First-principles data

r2SCAN+D3(BJ) predicts that Ca2CdIBr5 in Cm (-1.2% uniaxial strain along [010]) has a strain-induced change in total energy of 0.574 meV per atom and an axial stress under uniaxial loading (tensile positive) of -0.468 GPa.
r²SCAN predicts that stannite CdCu2GeTe4 (+0.8% uniaxial strain along [001]) has a strain-induced change in total energy of 0.217 meV per atom and an axial stress under uniaxial loading (tensile positive) of 0.306 GPa.
PBEsol predicts that tetragonal silicon(IV) sulfide in I-42d (+0.8% biaxial strain in the (110) plane) has a strain-induced change in total energy of 0.408 meV per atom and a half-trace of the in-plane stress tensor (compression negative) of 0.434 GPa.
PET-MAD-S 1.6 (machine-learned potential) predicts that AlCuAgNi in Pmmm (+3% biaxial strain in the (001) plane) has a strain-induced change in total energy of 13.31 meV per atom and a half-trace of the in-plane stress tensor (compression negative) of 5.147 GPa.
rigid-ion Morse (force field) predicts that strontium zirconium oxide in Cmcm (+3.6% shear strain between [100] and [001]) has a strain-induced change in total energy of 4.313 meV per atom and a tangential stress of 2.730 GPa.
SCAN+rVV10 gives AlGaScN3 in Imm2 (+1.5% uniaxial strain along [010]) a strain-induced change in total energy of 1.956 meV per atom and an axial stress under uniaxial loading (tensile positive) of 3.770 GPa.
TPSS gives CABB in Fm-3m (+2% biaxial strain in the (111) plane) a strain-induced change in total energy of 2.327 meV per atom and a half-trace of the in-plane stress tensor (compression negative) of 0.509 GPa.
PET-OMat-S+D3(BJ) (machine-learned potential) predicts that In3Al2P2As3 in R3m (+0.5% biaxial strain in the (0001) plane) has a strain-induced change in total energy of 0.497 meV per atom and a half-trace of the in-plane stress tensor (compression negative) of 0.647 GPa.
PET-MAD-S 1.6 (machine-learned potential) predicts that RhLiF4 in Cmmm (+2.4% uniaxial strain along [010]) has a strain-induced change in total energy of 0.774 meV per atom and an axial stress under uniaxial loading (tensile positive) of 0.873 GPa.
revTPSS predicts that ordered AlP0.75As0.25 in P-4m2 (-1.6% uniaxial strain along [100]) has a strain-induced change in total energy of 2.115 meV per atom and an axial stress under uniaxial loading (tensile positive) of -1.997 GPa.
Stillinger-Weber (force field) gives Zn4SSe3 in I-42m (+1% uniaxial strain along [001]) a strain-induced change in total energy of 0.462 meV per atom and an axial stress under uniaxial loading (tensile positive) of 0.680 GPa.
r²SCAN predicts that ordered TlBr0.8I0.2 in C2/m (+3% biaxial strain in the (001) plane, other dimensions held) has a strain-induced change in total energy of 8.314 meV per atom and a half-trace of the in-plane stress tensor (compression negative) of 1.097 GPa.
PBEsol predicts that triplatinum tetroxide in Pm-3n (-1.5% uniaxial strain along [001]) has a strain-induced change in total energy of 1.889 meV per atom and an axial stress under uniaxial loading (tensile positive) of -3.122 GPa.
SG4 gives Ga3In3P2As4 in P3m1 (+2.4% biaxial strain in the (11-20) plane, other dimensions held) a strain-induced change in total energy of 11.95 meV per atom and a half-trace of the in-plane stress tensor (compression negative) of 3.299 GPa.
r²SCAN gives Zr3GeO8 in I-42m (+1.6% uniaxial strain along [001]) a strain-induced change in total energy of 2.274 meV per atom and an axial stress under uniaxial loading (tensile positive) of 4.414 GPa.
N12 predicts that Ga2AlAs3 in I-4m2 (-1% biaxial strain in the (001) plane) has a strain-induced change in total energy of 1.867 meV per atom and a half-trace of the in-plane stress tensor (compression negative) of -1.212 GPa.
vdW-DF2 gives InB4NAs4 in R3m (-1.2% biaxial strain in the (10-10) plane) a strain-induced change in total energy of 3.789 meV per atom and a half-trace of the in-plane stress tensor (compression negative) of -3.300 GPa.
PBEsol predicts that Cu2BaS2 in I4/mmm (+5.4% shear strain between [001] and [100]) has a strain-induced change in total energy of 5.259 meV per atom and a tangential stress of 1.718 GPa.
PET-MAD-S 1.6 (machine-learned potential) gives Sn3SeTe2 in I4/mmm (+0.5% uniaxial strain along [001]) a strain-induced change in total energy of 0.251 meV per atom and an axial stress under uniaxial loading (tensile positive) of 0.509 GPa.
r²SCAN gives Al2PAsO8 in Cmmm (+2.4% shear strain between [001] and [100]) a strain-induced change in total energy of 3.767 meV per atom and a tangential stress of 5.926 GPa.
r²SCAN predicts that B-tantalum(V) oxide in C2/c (+0.5% biaxial strain in the (001) plane) has a strain-induced change in total energy of 0.437 meV per atom and a half-trace of the in-plane stress tensor (compression negative) of 1.442 GPa.
vdW-DF-cx gives Sn2LaKO6 in P4/mmm (+1.2% uniaxial strain along [100]) a strain-induced change in total energy of 1.558 meV per atom and an axial stress under uniaxial loading (tensile positive) of 2.925 GPa.
r²SCAN gives In2SnS in I-42d (+3% biaxial strain in the (001) plane) a strain-induced change in total energy of 8.451 meV per atom and a half-trace of the in-plane stress tensor (compression negative) of 1.440 GPa.
rev-vdW-DF2 predicts that O1-NiO2 in P-3m1 (+3.38% shear strain between [11-20] and [1-100]) has a strain-induced change in total energy of 4.524 meV per atom and a tangential stress of 4.354 GPa.